Calculated properties

At the PET-OMAD-S (machine-learned potential) level, zirconium(IV) selenide (space group P42/nmc) shows a unit cell volume (6 atoms) of 139.8 Å³. According to DFT-r2SCAN, TlY2F7 (space group Pmmn) has a unit cell volume (20 atoms) of 340.0 Å³ and a volume per atom of 17.00 Å³.